{"formula": "zinc beryllium sulfide ZnBeS2", "sg": "P3m1", "xc": "r²SCAN", "vibrational entropy (50 K) [J/(mol K)]": 6.0, "vibrational entropy (100 K) [J/(mol K)]": 22.4, "vibrational entropy (200 K) [J/(mol K)]": 58.8, "vibrational entropy (298 K) [J/(mol K)]": 89.2, "vibrational entropy (600 K) [J/(mol K)]": 152.0, "vibrational entropy (1000 K) [J/(mol K)]": 201.2}
{"formula": "lanthanum magnesium niobium oxide La2MgNbO6", "sg": "P21/c", "xc": "r²SCAN", "vibrational entropy (50 K) [J/(mol K)]": 15, "vibrational entropy (100 K) [J/(mol K)]": 55, "vibrational entropy (200 K) [J/(mol K)]": 143, "vibrational entropy (298 K) [J/(mol K)]": 217, "vibrational entropy (600 K) [J/(mol K)]": 372, "vibrational entropy (1000 K) [J/(mol K)]": 495}
{"formula": "gold scandium tin sulfide AuScSnS3", "sg": "Cmcm", "xc": "r²SCAN", "vibrational entropy (50 K) [J/(mol K)]": 35.4, "vibrational entropy (100 K) [J/(mol K)]": 83.4, "vibrational entropy (200 K) [J/(mol K)]": 160.2, "vibrational entropy (298 K) [J/(mol K)]": 213.6, "vibrational entropy (600 K) [J/(mol K)]": 313.8, "vibrational entropy (1000 K) [J/(mol K)]": 389.4}
{"formula": "CaFe2O4-type BaLa2O4", "xc": "r²SCAN", "vibrational entropy (50 K) [J/(mol K)]": 21.0, "vibrational entropy (100 K) [J/(mol K)]": 65.1, "vibrational entropy (200 K) [J/(mol K)]": 144.9, "vibrational entropy (298 K) [J/(mol K)]": 204.4, "vibrational entropy (600 K) [J/(mol K)]": 318.5, "vibrational entropy (1000 K) [J/(mol K)]": 406.0}